Calculated properties

r2SCAN predicts that WCu5 (space group P-62m) has a conventional cell volume of 73.47 Å³ and a number of atoms in the cell of 6.
r2SCAN+rVV10 gives Sn4Bi3 (space group I-43d) a unit cell volume of 839.2 Å³ and a number of atoms in the cell of 28.
PBEsol predicts that TcRuSi (space group I4mm) has a unit cell volume (6 atoms) of 77.28 Å³.
r2SCAN gives Cd2BeO3 (space group Pca21) a volume of the unit cell (72 atoms) of 798.5 Å³.